Sr3Fe2WO9 (#12) / r²SCAN+U / minimum Fe–O interatomic distance 1.91 Å / minimum W–O interatomic distance 1.91 Å / minimum Sr–O interatomic distance 2.55 Å
Na3IO4 (#31) / r²SCAN / minimum I–O interatomic distance 1.86 Å / minimum Na–O interatomic distance 2.33 Å
Hf2IrPt (#63) / r²SCAN / minimum Hf–Ir interatomic distance 2.65 Å / minimum Hf–Pt interatomic distance 2.78 Å
CrTiN (P4/nmm) / r²SCAN / minimum Cr–N interatomic distance 1.96 Å / minimum Ti–N interatomic distance 2.06 Å
HgH (mercury(I) hydride) (#70) / r²SCAN+rVV10 / NN H–H separation 0.75 Å / NN Hg–Hg separation 3.23 Å
RbMn2PuBr8 (#147) / r²SCAN+U+rVV10 / minimum Mn–Br interatomic distance 2.42 Å / minimum Pu–Br interatomic distance 2.87 Å / minimum Rb–Br interatomic distance 3.94 Å
Pt4CuZn5 (P4/mmm) / r²SCAN / minimum Cu–Zn interatomic distance 2.55 Å / minimum Pt–Zn interatomic distance 2.64 Å
Zn2SiTe4 (#111) / r²SCAN+rVV10 / minimum Si–Te interatomic distance 2.54 Å / minimum Zn–Te interatomic distance 2.68 Å
Mg6Zn2Al (#71) / r²SCAN / NN Zn–Zn separation 2.48 Å / minimum Mg–Zn interatomic distance 2.69 Å / minimum Zn–Al interatomic distance 2.83 Å / minimum Mg–Al interatomic distance 2.91 Å
In3IBr2 (I4/mmm) / r²SCAN+rVV10 / minimum In–Br interatomic distance 3.27 Å / minimum In–I interatomic distance 3.34 Å
BaAgBi2 (P4/nmm) / r²SCAN+rVV10 / minimum Ag–Bi interatomic distance 2.89 Å / NN Bi–Bi separation 3.36 Å / minimum Ba–Bi interatomic distance 3.56 Å
Ba3MnS5 (#140) / r²SCAN+rVV10 / minimum Mn–S interatomic distance 2.17 Å / minimum Ba–S interatomic distance 3.10 Å
Tl2CaCeSe4 (P2/m) / r²SCAN+rVV10 / minimum Ce–Se interatomic distance 2.82 Å / minimum Ca–Se interatomic distance 2.95 Å / minimum Tl–Se interatomic distance 3.23 Å
AgPbPuCl6 (#102) / r²SCAN+U / minimum Pu–Cl interatomic distance 2.73 Å / minimum Ag–Cl interatomic distance 2.76 Å / minimum Pb–Cl interatomic distance 2.87 Å
YCu4Al8Si (#139) / r²SCAN / minimum Cu–Si interatomic distance 2.25 Å / minimum Cu–Al interatomic distance 2.45 Å / minimum Y–Si interatomic distance 3.07 Å
Fe3(PO4)2(OH)3 (#60) / r²SCAN+U / minimum H–O interatomic distance 0.97 Å / minimum P–O interatomic distance 1.51 Å / minimum Fe–O interatomic distance 1.91 Å